DFT results

Calculations on cubic RuCoTa₂ (Fm3̄m) with r2SCAN meta-GGA yield a net moment of 2.23 μB/formula unit.
Calculations on trigonal Zr₂HfN₃ (P3̄m1) with r2SCAN+rVV10 yield a net moment of 0.00 μB/formula unit.
With PBE+D3(BJ), we obtain for hexagonal SbVS₄ (P6₃/mmc) (remark: another spin order may be lower) a net moment of 0.91 μB/formula unit.
With r2SCAN+U, we obtain for triclinic SnMo₇P₁₆O₅₆ (P1̄) a net moment of 14.00 μB/formula unit.
With r2SCAN+rVV10, we obtain for cubic Nd₂Ge₂O₇ (Fd3̄m) (remark: 4f moments left out) a net moment of 0.00 μB/formula unit.
Calculations on trigonal Mo₂H (P3̄m1) with r2SCAN meta-GGA yield a net moment of 0.00 μB/formula unit.
Calculations on rhombohedral EuLaN₂ (R3̄m) with r2SCAN+rVV10 yield a net moment of 6.0 μB/formula unit.
Calculations on FeNiSbBr (P3m1) with LAK (remark: doubtful; another spin order may be lower) yield a net moment of 2.13 μB/formula unit.